First-principles data

## Lu2Ni2Ga [Immm]
r2SCAN results
unit-cell volume (10 atoms): 172.3 Å³